First-principles data

formula & symmetry & case & theory & remark & result \\
\hline
amorphous Zr54Ta27Hf19 oxide & - & - & r2SCAN+rVV10 & a learned potential made the glass; this method failed its lab check; its conductivities tend to be low & Allen-Feldman thermal conductivity at 100 K 0.426 W m⁻¹ K⁻¹; Allen-Feldman thermal conductivity at 150 K 0.606 W m⁻¹ K⁻¹; Allen-Feldman thermal conductivity at 200 K 0.739 W m⁻¹ K⁻¹; Allen-Feldman thermal conductivity at 250 K 0.835 W m⁻¹ K⁻¹; Allen-Feldman thermal conductivity at 400 K 0.989 W m⁻¹ K⁻¹; Allen-Feldman thermal conductivity at 500 K 1.04 W m⁻¹ K⁻¹ \\
CdCuGe$_{2}$O$_{6}$ & C2/c, No. 15 & - & r2SCAN+U & - & germanium 4p occupation number per atom 1.0; normalized first moment of the occupied Ge 4p projected density of states about the VBM -4.25 eV; oxygen 2p occupation number per atom 5.1; normalized first moment of the occupied O 2p projected density of states about the VBM -2.56 eV \\
cadmium diarsenide & I4$_{1}$22, No. 98 & ε = +1.6% along [001], all other strain components zero & r2SCAN meta-GGA & - & strain energy per atom 1.804 meV atom⁻¹; uniaxial tensile stress (negative in compression) 1.402 GPa \\
C15b SnCu$_{4}$Mg & - & holes in the valence band & HSE06 + spin-orbit coupling & - & Seebeck coefficient S at room temperature and doping concentration 1e+18 cm⁻³ 6 uV/K; Seebeck coefficient S at room temperature and doping concentration 1e+19 cm⁻³ 6 uV/K; Seebeck coefficient S at room temperature and doping concentration 1e+20 cm⁻³ 6 uV/K; Seebeck coefficient S at room temperature and doping concentration 1e+21 cm⁻³ 8 uV/K \\
MnO$_6$PaPt & C2/c, #15 & - & r2SCAN meta-GGA & without LO-TO splitting & highest-frequency Γ mode without LO–TO splitting 637 1/cm \\
Ba$_{0.65}$Sr$_{0.35}$WO$_{4}$ & I4$_{1}$/a, No. 88 & substitutionally disordered alloy & r2SCAN meta-GGA & - & mean nearest-neighbour Sr–O distance 2.64 Å; mean nearest-neighbour Ba–O distance 2.75 Å \\
silver zinc phosphate & P2$_{1}$, No. 4 & O vacancy, on the 2a site, fractional coordinates 0.23, 0.17, 0.68 & r2SCAN with HSE06 band edges & further charges may be stable & E(0/+2) - E$_{VBM}$ 1.49 eV; E$_{CBM}$ - E(0/+2) 2.41 eV \\
scandium tin boride (Sc$_{3}$Sn$_{4}$B) & P-1, No. 2 & - & r2SCAN meta-GGA & - & crystal density 6.04 g/cm^3; E$_{hull}$ (compound itself excluded from the hull) 96 meV atom⁻¹; crystal binding energy relative to isolated atoms 4.43 eV atom⁻¹; total density of states (TDOS) at E$_{F}$ 0.49 per eV per atom \\
Ti2Si & I4/mcm & (001) surface & r2SCAN meta-GGA & - & electron work function 4.42 eV \\
D019 MoRh3 & P63/mmc & - & phonons alone in r2SCAN, at 300 K & - & r2SCAN electron mean free path at room temperature, including any spin-orbit correction 6.2 nm; phonon contribution to the electrical resistivity at room temperature 19.68 uOhm cm \\
SnGeO$_{3}$ & P2$_{1}$/c, No. 14 & holes in the valence band & HSE06 + spin-orbit coupling & - & Seebeck coefficient S at room temperature and doping concentration 1e+18 cm⁻³ 569 uV/K; Seebeck coefficient S at room temperature and doping concentration 1e+19 cm⁻³ 372 uV/K; Seebeck coefficient S at room temperature and doping concentration 1e+20 cm⁻³ 187 uV/K; Seebeck coefficient S at room temperature and doping concentration 1e+21 cm⁻³ 49 uV/K \\
calcium silver magnesium silicide (CaAgMgSi$_{2}$) & I-4m2, No. 119 & using the CaAgZnSi$_{2}$ cell parameters & SCAN & - & DOS near E$_{F}$ (about ±0.2 eV) 0.183 states/eV per atom \\